Simulation summary

K₃BP₂ in C2/c, #15, CB electrons | r2SCAN + SOC | Seebeck coefficient α for a doping density of 1e+18/cm³ at 600 K -627 uV/K | Seebeck coefficient α for a doping density of 1e+19/cm³ at 600 K -430 uV/K | Seebeck coefficient α for a doping density of 1e+20/cm³ at 600 K -238 uV/K
Na2Zn2O3 in P21/c, electrons | r2SCAN + SOC | Seebeck coefficient α for a doping density of 1e+18/cm³ at 600 K -422 uV/K | Seebeck coefficient α for a doping density of 1e+19/cm³ at 600 K -230 uV/K | Seebeck coefficient α for a doping density of 1e+20/cm³ at 600 K -81 uV/K
hexagonal Na₃P, CB electrons | HSE06 + SOC | Seebeck coefficient α for a doping density of 1e+18/cm³ at 600 K -331 uV/K | Seebeck coefficient α for a doping density of 1e+19/cm³ at 600 K -152 uV/K | Seebeck coefficient α for a doping density of 1e+20/cm³ at 600 K -49 uV/K
BaBPO₅ in P3₁21, #152, CB electrons | r2SCAN + SOC | Seebeck coefficient α for a doping density of 1e+18/cm³ at 600 K -493 uV/K | Seebeck coefficient α for a doping density of 1e+19/cm³ at 600 K -297 uV/K | Seebeck coefficient α for a doping density of 1e+20/cm³ at 600 K -123 uV/K